- NbNdCa2O6 (space group #7): r²SCAN cell volume 268.0 Å³, number of formula units Z 2
- Mn12Nd2As7 (space group #147): GGA-PBE unit cell volume (Z = 1) 321.1 Å³
- CuRb3O3 (space group #14): r2SCAN+U unit-cell volume (Z = 4) 537.3 Å³
- MnPbH2Cl8 (space group #12): r2SCAN+U+rVV10 cell volume (24 atoms) 553.0 Å³